Bi2 Cl3 Fe1 O7 Se2 (space group P21/m) was studied in r²SCAN+U+rVV10, where its energy above hull equals 0.0 meV/atom, its density equals 5.66 g/cm³ and its formation energy with spin-orbit coupling equals -1.173 eV/atom.

Na2 S6 Se1 V3 (space group Amm2) was studied in DFT (r2SCAN), where its energy above hull equals 39 meV/atom, its cohesive energy equals 4.16 eV/atom and its density equals 3.57 g/cm³.

Within r²SCAN+rVV10, C14H14Br2N4Pb (space group P2/c) is found to have an energy above hull of 220 meV/atom, a cohesive energy of 4.81 eV/atom, a density of 2.20 g/cm³ and a formation energy with spin-orbit coupling of -0.061 eV/atom.

O24 P6 Sb3 Ti1 (space group R3) was studied in r²SCAN+U, where its energy above hull equals 20 meV/atom, its density equals 3.56 g/cm³ and its formation energy with spin-orbit coupling equals -2.266 eV/atom.

Within DFT (r2SCAN), Ag1 N7 P4 (space group Pmn21) is found to have an energy above hull of 36 meV/atom, a cohesive energy of 4.50 eV/atom and a density of 3.99 g/cm³.

Pr2ReO5 (space group I4/m) was studied in DFT (r2SCAN) (remark: 4f levels left out), where its energy above hull equals 0.0 meV/atom, its density equals 7.71 g/cm³ and its formation energy with spin-orbit coupling equals -2.955 eV/atom.

Within r²SCAN+rVV10, K2La6OsI12 (space group P21/c) is found to have an energy above hull of 7 meV/atom, a cohesive energy of 4.08 eV/atom, a density of 4.85 g/cm³ and a formation energy with spin-orbit coupling of -1.531 eV/atom.

CsNaPuF6 (space group P-31c) was studied in r²SCAN+U, where its energy above hull equals 59 meV/atom and its density equals 4.26 g/cm³.